First-principles data

At the strained cells' stresses (r2SCAN+rVV10) level, AgIn2AsTe2 (Cc) (temperature: 600, bands: hse06, carriers: electrons, doping: 19) shows a longitudinal modulus used as AMSET input of 71 GPa.
At the DFT-r2SCAN level, CsKC₄N₆ (C2/c) shows a nitrogen 2p occupation number per atom of 3.8 and a N 2p-band center vs. VBM (occupied states) of -3.02 eV.
According to DFT-PBEsol, CaPdZnGa₂ (I4̄m2) has a frequency of the lowest Γ-point optical mode (negative values denote imaginary frequencies) of 57.56 cm^-1, an ab-plane electron-phonon resistivity at 300 K of 18.46 μΩ cm, a phonon resistivity ρph parallel to c at T = 300 K of 18.08 μΩ cm, a dimensionless electron–phonon coupling λel-ph of 0.593 and an electronic mean free path ℓ at 300 K of 5.636 nm.
According to DFT-r2SCAN, ScIrCuIn (F-43m) has a ħω_p of 5.61 eV, a √⟨v_F²⟩ of 5.98 ×10⁵ m/s and a resistivity–mean free path product (ρλ) of 9.74 ×10⁻¹⁶ Ω m².
According to DFT-r2SCAN, ZnMnCr4Se8 (F-43m) has an energy above the hull (EAH) of 0.0 meV atom⁻¹, an atomization energy per atom of 3.66 eV/atom and a density ρ of 5.36 g/cm^3.
At the DD-RSH-CAM level, a chlorine substitutional on oxygen in C₉H₇NO₄Zn (C2/c) (crystallographic site 8f, atomic coordinates (0.06, 0.1, 0.57)) (remark: further charges may be stable) shows a donor level (+/0) above Ev of 4.00 eV and a donor level (+/0) below Ec of 2.39 eV.
At the strained cells' stresses (r2SCAN+rVV10) level, CoSbS (cobalt antimony sulfide) (P2₁3) shows a longitudinal modulus used as AMSET input of 252 GPa.
According to DFT-PBEsol, Lu substituting for La (next to 1 Sn and 5 Te) in La5SnTe4 (I4/m) (1 in 15) has a DOS within ~0.4 eV of EF of 0.558 states/eV per atom.
According to DFT-HSE06, NiO (nickel(II) oxide) (I4/mmm) (120° spiral magnetic order) has a magnetization M of 0.0 μB per atom.
According to DFT-r2SCAN, TiPt₉In₂ (P4/mmm) has a mean interband ε″ (800–2500 nm) of 37.
At the DFT-r2SCAN level, YRuCuGe₂ (I4̄m2) shows a mean Bader atomic volume of yttrium of 15.6 Å³, a mean Bader atomic volume of ruthenium of 19.4 Å³, a mean Bader atomic volume of copper of 13.6 Å³ and a mean Bader atomic volume of germanium of 18.5 Å³.
At the DFT-r2SCAN level, PdAu₂ (R3̄m) shows a ρλ figure of merit along the worst transport axis of 12.5 ×10⁻¹⁶ Ω m².